First-principles data

## monoclinic Mg₅Tc₂N₈ [No. 6], compare: mixture
RPBE results
RPBE equilibrium volume: 14.39 Å^3/atom
formation energy computed using the RPBE functional: -0.358 eV/atom